Calculated properties

- AuLa2Pd (P2_1/m, monoclinic): r2SCAN optical absorption per unit volume of a small spherical particle in water between 400 and 700 nm 24 μm²/μm³, optical absorption per unit volume of a small spherical particle in water between 700 and 1350 nm 7.1 μm²/μm³
- AlPt12Sn3 (P4/mmm, tetragonal): r2SCAN optical absorption per unit volume of a small spherical particle in water between 400 and 700 nm 9.7 μm²/μm³, optical absorption per unit volume of a small spherical particle in water between 700 and 1350 nm 2.1 μm²/μm³
- Pr2Ni5B4 (C2/m): r2SCAN optical absorption per unit volume of a small spherical particle in water between 400 and 700 nm 17 μm²/μm³, optical absorption per unit volume of a small spherical particle in water between 700 and 1350 nm 5.2 μm²/μm³
- Pt2RhRu (R3m, rhombohedral): r2SCAN optical absorption per unit volume of a small spherical particle in water between 400 and 700 nm 7.5 μm²/μm³, optical absorption per unit volume of a small spherical particle in water between 700 and 1350 nm 1.4 μm²/μm³
- ordered Hf0.5Ti0.5V2 (F-43m, cubic): r2SCAN optical absorption per unit volume of a small spherical particle in water between 400 and 700 nm 11 μm²/μm³, optical absorption per unit volume of a small spherical particle in water between 700 and 1350 nm 3.9 μm²/μm³
- AuC2Nb4Si (P-6m2, hexagonal): r2SCAN optical absorption per unit volume of a small spherical particle in water between 400 and 700 nm 13 μm²/μm³, optical absorption per unit volume of a small spherical particle in water between 700 and 1350 nm 4.4 μm²/μm³
- Mg2Ag9Zn (P4/mmm): r2SCAN optical absorption per unit volume of a small spherical particle in water between 400 and 700 nm 30 μm²/μm³, optical absorption per unit volume of a small spherical particle in water between 700 and 1350 nm 0.53 μm²/μm³
- Ce2Ru2Sn (Cmmm): r2SCAN optical absorption per unit volume of a small spherical particle in water between 400 and 700 nm 10 μm²/μm³, optical absorption per unit volume of a small spherical particle in water between 700 and 1350 nm 3.4 μm²/μm³
- Au2Ga2LaZr (P-6m2, hexagonal): r2SCAN optical absorption per unit volume of a small spherical particle in water between 400 and 700 nm 15 μm²/μm³, optical absorption per unit volume of a small spherical particle in water between 700 and 1350 nm 5.4 μm²/μm³
- La5Pd5Pt2 (C2/m, monoclinic): r2SCAN optical absorption per unit volume of a small spherical particle in water between 400 and 700 nm 16 μm²/μm³, optical absorption per unit volume of a small spherical particle in water between 700 and 1350 nm 6.6 μm²/μm³
- Y2AuGe2 (P4/mbm): r2SCAN optical absorption per unit volume of a small spherical particle in water between 400 and 700 nm 14 μm²/μm³, optical absorption per unit volume of a small spherical particle in water between 700 and 1350 nm 5.6 μm²/μm³
- NiPd2Pt2 (R-3m): r2SCAN optical absorption per unit volume of a small spherical particle in water between 400 and 700 nm 14 μm²/μm³, optical absorption per unit volume of a small spherical particle in water between 700 and 1350 nm 2.7 μm²/μm³
- AgAuY (P4/nmm, tetragonal): r2SCAN optical absorption per unit volume of a small spherical particle in water between 400 and 700 nm 17 μm²/μm³, optical absorption per unit volume of a small spherical particle in water between 700 and 1350 nm 7.0 μm²/μm³
- SrCu3Zn2 (Cmcm): r2SCAN optical absorption per unit volume of a small spherical particle in water between 400 and 700 nm 25 μm²/μm³, optical absorption per unit volume of a small spherical particle in water between 700 and 1350 nm 3.3 μm²/μm³
- Li4AmAs2 (R-3m): r2SCAN optical absorption per unit volume of a small spherical particle in water between 400 and 700 nm 5.9 μm²/μm³, optical absorption per unit volume of a small spherical particle in water between 700 and 1350 nm 5.6 μm²/μm³
- Ir4Nb5Zn (P4/mmm, tetragonal): r2SCAN optical absorption per unit volume of a small spherical particle in water between 400 and 700 nm 8.9 μm²/μm³, optical absorption per unit volume of a small spherical particle in water between 700 and 1350 nm 6.1 μm²/μm³